[r2SCAN+U] ZnMnF6 (P-31c, no. 163), absolute temperature 600 K: median mean free path of heat-carrying phonons = 9.7 nm, thermal-conductivity-weighted median phonon group velocity = 2.6 km s⁻¹, median heat-carrier lifetime = 3.0 ps
[r²SCAN] MgCu4Zn3 (P4/mmm, no. 123): volume per atom = 13.0 Å3/atom